Simulation summary

DFT (r2SCAN) run on TiPt4 (P4/mmm, no. 123) finished: unit cell volume (Z = 4) = 302.2 Å³
vdW-DF3-opt2 run on PtGaGe (F-43m, no. 216) finished: unit cell volume (Z = 4) = 215.9 Å³, volume per atom = 17.99 Å³